DFT results

Task: estimate the DFT (r2SCAN) result for Ni6ZnP in R-3m, No. 166.
Answer: absorptive part of the interband relative permittivity at 3 eV 11 and absorptive part of the interband relative permittivity at 5 eV 7.2

Task: estimate the r2SCAN+rVV10 result for Pd2RhTe6 in C2/m, No. 12.
Answer: absorptive part of the interband relative permittivity at 0.5 eV 30, absorptive part of the interband relative permittivity at 0.75 eV 23, absorptive part of the interband relative permittivity at 1 eV 27, absorptive part of the interband relative permittivity at 1.25 eV 29, absorptive part of the interband relative permittivity at 1.5 eV 27 and absorptive part of the interband relative permittivity at 2 eV 20

Q: What does DFT (r2SCAN) give for ZrCuAl2 in R-3m, No. 166?
A: The absorptive part of the interband relative permittivity at 0.5 eV is 42, the absorptive part of the interband relative permittivity at 0.75 eV is 35, the absorptive part of the interband relative permittivity at 1 eV is 33, the absorptive part of the interband relative permittivity at 1.25 eV is 32, the absorptive part of the interband relative permittivity at 1.5 eV is 29 and the absorptive part of the interband relative permittivity at 2 eV is 23.

Q: What does DFT (r2SCAN) give for Pd2CuZn in P4/mmm, No. 123?
A: The absorptive part of the interband relative permittivity at 3 eV is 9.9 and the absorptive part of the interband relative permittivity at 5 eV is 5.5.

Task: estimate the DFT (r2SCAN) result for Y2Rh2Ga in C2/c.
Answer: absorptive part of the interband relative permittivity at 0.5 eV 79, absorptive part of the interband relative permittivity at 0.75 eV 49, absorptive part of the interband relative permittivity at 1 eV 40, absorptive part of the interband relative permittivity at 1.25 eV 29, absorptive part of the interband relative permittivity at 1.5 eV 24 and absorptive part of the interband relative permittivity at 2 eV 17

Q: What does DFT (r2SCAN) give for Y2Pt3Si2 in Pbam, No. 55?
A: The absorptive part of the interband relative permittivity at 3 eV is 13 and the absorptive part of the interband relative permittivity at 5 eV is 11.

Task: estimate the DFT (r2SCAN) result for Ca3Ag9Ga2 in Immm, No. 71.
Answer: absorptive part of the interband relative permittivity at 0.5 eV 102, absorptive part of the interband relative permittivity at 0.75 eV 79, absorptive part of the interband relative permittivity at 1 eV 48, absorptive part of the interband relative permittivity at 1.25 eV 28, absorptive part of the interband relative permittivity at 1.5 eV 19 and absorptive part of the interband relative permittivity at 2 eV 11

Q: What does DFT (r2SCAN) give for Nb8Sn2Ge in C2/m, No. 12?
A: The absorptive part of the interband relative permittivity at 3 eV is 20 and the absorptive part of the interband relative permittivity at 5 eV is 13.

Q: What does DFT (r2SCAN) give for SrRu4B4 in P4_2/n, No. 86?
A: The absorptive part of the interband relative permittivity at 0.5 eV is 42, the absorptive part of the interband relative permittivity at 0.75 eV is 27, the absorptive part of the interband relative permittivity at 1 eV is 26, the absorptive part of the interband relative permittivity at 1.25 eV is 25, the absorptive part of the interband relative permittivity at 1.5 eV is 25 and the absorptive part of the interband relative permittivity at 2 eV is 20.